First-principles data

At the HSE level, Cs4HSeCl (I4mm) shows a computed least direct gap of 3.01 eV and a computed band gap with spin-orbit coupling of 2.87 eV.
At the r²SCAN level, Ag₆F₁₂Sc (No. 148) shows a field gradient Vzz (Ag) of 5.77 ×10²¹ V/m², a field gradient's asymmetry (Ag) of 0.56, a field gradient Vzz (Sc) of 1.37 ×10²¹ V/m², a field gradient's asymmetry (Sc) of 0.00, a quadrupole coupling size (Sc) of 7.30 MHz and a highest NQR line (Sc) of 1.56 MHz.